## VMoP2 [P-3m1, trigonal]
PET-MAD-S 1.6 (machine-learned potential) results
unit-cell volume (Z = 1): 55.32 Å³

## In2Al6N5As3 [P3m1]
PET-OMAD-S (machine-learned potential) results
cell volume V: 247.0 Å³
number of formula units Z: 1

## ZrHfCN [I-4m2, tetragonal]
MACE-MPA-0 (machine-learned potential) results
cell volume V: 196.4 Å³
number of formula units Z: 4
volume per atom: 12.27 Å³

## PbSn [P-6m2, hexagonal]
PET-OMat-S (machine-learned potential) results
unit cell volume: 160.5 Å³
number of formula units Z: 2
volume per atom: 40.13 Å³

## Ru4NiPt3Al8 [I4/mmm, tetragonal]
PET-OMat-S (machine-learned potential) results
conventional cell volume: 436.4 Å³
number of atoms in the cell: 32
volume per atom: 13.64 Å³

## Ba3P2 [P-3m1, trigonal]
r2SCAN meta-GGA results
unit cell volume: 179.5 Å³
number of atoms in the cell: 5

## MgSnCSe [Aem2, orthorhombic]
GGA-PBEsol results
volume of the conventional unit cell: 664.8 Å³
number of formula units Z: 8

## AlBr2I [Cmcm, orthorhombic]
GGA-PBEsol results
cell volume (Z = 4): 495.6 Å³
volume per atom: 30.97 Å³

## Ag4NiAu [P4/mmm, tetragonal]
r2SCAN meta-GGA results
conventional cell volume: 96.63 Å³
number of formula units Z: 1
volume per atom: 16.10 Å³

## TaWPt6 [P-6m2, hexagonal]
GGA-PBEsol results
cell volume V: 121.8 Å³
number of atoms in the cell: 8

## Ca5MnBr12 [C2/m, monoclinic]
r²SCAN+U+rVV10 results
unit cell volume: 1126 Å³
number of atoms in the cell: 36
volume per atom: 31.28 Å³

## ZnAl2Se4 [Aem2, orthorhombic]
GGA-PBE results
conventional cell volume (28 atoms): 697.2 Å³
volume per atom: 24.90 Å³

## ordered GaP0.75As0.25 [P3m1, trigonal]
r2SCAN meta-GGA results
unit cell volume (8 atoms): 166.8 Å³

## Sc3Fe4P4 [Immm, orthorhombic]
r2SCAN meta-GGA results
unit cell volume (22 atoms): 307.3 Å³

## Ba2PdO2Cl2 [I4/mmm]
r²SCAN+rVV10 results
cell volume (14 atoms): 284.9 Å³

## Zn2VN3 [Cmc2_1, orthorhombic]
r²SCAN+rVV10 results
unit cell volume (Z = 4): 272.9 Å³
volume per atom: 11.37 Å³

## ScFe3Co8Ga4 [R-3m, rhombohedral]
r2SCAN meta-GGA results
unit-cell volume (hexagonal axes, Z = 3): 566.9 Å³

## Y4GaTe3 [Cmmm, orthorhombic]
r²SCAN+rVV10 results
unit-cell volume: 455.2 Å³
number of atoms in the cell: 16

## TaN [I41md]
GGA-PBEsol results
unit-cell volume (8 atoms): 85.24 Å³
volume per atom: 10.66 Å³

## Cd2Mg3S3Se2 [Imm2, orthorhombic]
HSEsol results
volume of the unit cell: 490.2 Å³
number of formula units Z: 2
volume per atom: 24.51 Å³

## Cs6Ni2O5 [C2/m, monoclinic]
PBE+U results
cell volume (26 atoms): 679.1 Å³
volume per atom: 26.12 Å³

## GeSi4C [Cm]
r2SCAN meta-GGA results
unit cell volume: 201.3 Å³
number of atoms in the cell: 12
volume per atom: 16.77 Å³

## BaLu2Ni2O7 [C2/m, monoclinic]
PBE+U results
volume of the unit cell (Z = 4): 582.2 Å³

## CdIn2GeO4 [P-3m1, trigonal]
r²SCAN+rVV10 results
unit cell volume: 120.0 Å³
number of atoms in the cell: 8
volume per atom: 15.00 Å³

## Lu4SnN2S [P-6m2, hexagonal]
PET-MAD-S 1.6 (machine-learned potential) results
cell volume V: 141.8 Å³
number of formula units Z: 1
volume per atom: 17.72 Å³

## CdHgO2 [P4/mmm]
DFT-LDA results
volume of the unit cell: 53.03 Å³
number of formula units Z: 1

## BeS [P-3m1, trigonal]
rev-vdW-DF2 results
cell volume (4 atoms): 62.64 Å³
volume per atom: 15.66 Å³

## Ba2LaRh [P4/nmm]
GGA-PBEsol results
conventional cell volume: 317.9 Å³
number of formula units Z: 2

## ordered Mg0.4Cd0.6Te [R3m, rhombohedral]
r2SCAN meta-GGA results
cell volume V (hexagonal axes, 30 atoms): 1039 Å³

## ordered In0.5Ga1.5NAs [Cmm2, orthorhombic]
GGA-PBEsol results
volume of the conventional unit cell: 279.9 Å³
number of atoms in the cell: 16

## Bi4O7 [Cmcm]
r2SCAN meta-GGA results
volume of the conventional unit cell (Z = 4): 660.0 Å³
volume per atom: 15.00 Å³

## WTe2 [Pa-3]
GGA-PBEsol results
volume of the unit cell: 286.9 Å³
number of atoms in the cell: 12